Computed values

With r2SCAN, we obtain for RuZnSbO6 (P4_2nm) a mean Bader basin volume (Zn) of 8.4 Å³, a mean Bader basin volume (Ru) of 9.9 Å³, a mean Bader basin volume (Sb) of 9.1 Å³ and a mean Bader basin volume (O) of 12.0 Å³.